First-principles data

Task: estimate the r²SCAN result for monoclinic Ca<sub>3</sub>Gd<sub>9</sub>Al<sub>13</sub>Si<sub>7</sub>O<sub>44</sub>N<sub>4</sub> [C2, no. 5].
Answer: bulk elastic modulus 183 GPa

Q: What does rVV10 give for triclinic C<sub>22</sub>H<sub>10</sub>Cl<sub>4</sub>N<sub>2</sub> [P-1, no. 2] (at 2 gigapascals)?
A: The theoretical minimum direct band gap is 1.262 eV.

Q: What does r2SCAN with HSE06 band edges give for As on Ho's site in HoAsO4 [I41/amd] (remark: further charges may be stable)?
A: The full width at half maximum of the emission band at room temperature for electron capture at charge +1 is 0.61 eV.

Q: What does r²SCAN give for orthorhombic Sc<sub>6</sub>Pd<sub>5</sub>Cu [Immm, no. 71]?
A: The stiffness matrix element C<sub>44</sub> is 44.9 GPa, the stiffness matrix element C<sub>55</sub> is 30.7 GPa and the stiffness matrix element C<sub>66</sub> is 45.2 GPa.

Q: What does HSE give for a calcium–hydrogen defect pair (Ca<sub>Y</sub>–H<sub>i</sub>) in cubic yttrium sesquioxide (remark: shallow levels aren't counted)?
A: The most positive stable net charge is 1 e and the q<sub>min</sub> (most negative stable charge) is -2 e.

Task: estimate the HSE result for trigonal LaCoTeO<sub>6</sub> [P312, no. 149].
Answer: high-frequency dielectric constant 4.01, RI 2.00, birefringence 0.143, below-bandgap Fresnel reflectance 0.111 and electronic polarizability α<sub>e</sub> 13.9 Å³ per formula unit

Task: estimate the r2SCAN+rVV10 with HSE06 band edges result for Tl(0001) on BaO-ended BaZrO3(001) (cubic perovskite structure).
Answer: electron Schottky barrier 1.83 eV

Task: estimate the PET-OMat-S (machine-learned potential) result for trigonal LaErCu<sub>2</sub>Si<sub>2</sub> [P-3m1, no. 164].
Answer: formation energy per atom -0.7 eV atom⁻¹